DFT results

crystal  functional  remark  result
La0.5Y0.5Al0.5In0.5O3/AgNbO3 heterojunction (substrate: NdGaO3(001))  a dielectric-dependent hybrid + spin-orbit coupling  -  valence-band edge of La0.5Y0.5Al0.5In0.5O3 above that of AgNbO3 -1.30 eV; theoretical band gap E_g of La0.5Y0.5Al0.5In0.5O3 6.42 eV; theoretical band gap E_g of AgNbO3 2.06 eV
NaNbO3/CaZr0.5Ge0.5O3 heterojunction (substrate: KSbO3(001))  a dielectric-dependent hybrid + spin-orbit coupling  -  valence-band edge of NaNbO3 above that of CaZr0.5Ge0.5O3 0.500 eV; theoretical band gap E_g of NaNbO3 3.24 eV; theoretical band gap E_g of CaZr0.5Ge0.5O3 6.31 eV
β-(Al0.125Ga0.875)2O3/β-Al0.5In0.25Ga1.25O3 heterojunction (substrate: β-Al0.5In0.25Ga1.25O3(−201))  a dielectric-dependent hybrid + spin-orbit coupling  this method failed a lab check: barrier for holes  valence-band edge of β-(Al0.125Ga0.875)2O3 above that of β-Al0.5In0.25Ga1.25O3 -0.136 eV
Al0.1875Ga0.8125N/In0.125Ga0.875N on GaN(0001)  HSE06 + spin-orbit coupling  this method failed a lab check: barrier for holes  valence-band edge of Al0.1875Ga0.8125N above that of In0.125Ga0.875N -0.279 eV
PbHf0.5Ti0.5O3/SrTiO3 heterojunction (substrate: SrTiO3(001))  a dielectric-dependent hybrid + spin-orbit coupling  -  valence-band edge of PbHf0.5Ti0.5O3 above that of SrTiO3 0.888 eV; theoretical band gap E_g of PbHf0.5Ti0.5O3 3.064 eV; theoretical band gap E_g of SrTiO3 3.447 eV
BaTi0.5Ge0.5O3/La0.5Bi0.5Al0.5In0.5O3 heterojunction (substrate: LSAT(001))  a dielectric-dependent hybrid + spin-orbit coupling  -  valence-band edge of BaTi0.5Ge0.5O3 above that of La0.5Bi0.5Al0.5In0.5O3 -0.823 eV; theoretical band gap E_g of BaTi0.5Ge0.5O3 4.507 eV; theoretical band gap E_g of La0.5Bi0.5Al0.5In0.5O3 3.975 eV
β-AlGaO3/β-(Al0.25Ga0.75)2O3 heterojunction (substrate: β-(Al0.25Ga0.75)2O3(010))  a dielectric-dependent hybrid + spin-orbit coupling  this method failed a lab check: barrier for holes  valence-band edge of β-AlGaO3 above that of β-(Al0.25Ga0.75)2O3 -0.061 eV
LaIn0.75Lu0.25O3/SrZrO3 heterojunction (substrate: LaIn0.75Lu0.25O3(001))  a dielectric-dependent hybrid + spin-orbit coupling  -  valence-band edge of LaIn0.75Lu0.25O3 above that of SrZrO3 0.726 eV; theoretical band gap E_g of LaIn0.75Lu0.25O3 5.146 eV; theoretical band gap E_g of SrZrO3 5.907 eV
ZnO/Mg0.1875Cd0.125Zn0.6875O heterojunction (substrate: ZnO(10−10))  HSE06 + spin-orbit coupling  this method failed a lab check: barrier for holes  valence-band edge of ZnO above that of Mg0.1875Cd0.125Zn0.6875O 0.152 eV
AlP/MgS heterojunction (substrate: AlP0.875Sb0.125(110))  HSE06 + spin-orbit coupling  -  valence-band edge of AlP above that of MgS 1.87 eV; theoretical band gap E_g of AlP 2.16 eV; theoretical band gap E_g of MgS 4.53 eV
In0.375Al0.375Ga0.25N/In0.25Al0.375Ga0.375N heterojunction (substrate: In0.125Ga0.875N(0001))  HSE06 + spin-orbit coupling  this method failed a lab check: barrier for holes  valence-band edge of In0.375Al0.375Ga0.25N above that of In0.25Al0.375Ga0.375N 0.083 eV
In0.125Al0.3125Ga0.5625N/GaN heterojunction (substrate: GaN(10−10))  HSE06 + spin-orbit coupling  this method failed a lab check: barrier for holes  valence-band edge of In0.125Al0.3125Ga0.5625N above that of GaN -0.025 eV